DFT results

Within r²SCAN+rVV10, RbBa4Sb3O (I4/mcm, No. 140) is found to have a mean Bader basin volume (Rb) of 28.5 Å³, a mean Bader basin volume (Ba) of 30.6 Å³, a mean Bader basin volume (Sb) of 53.3 Å³ and a mean Bader basin volume (O) of 19.3 Å³.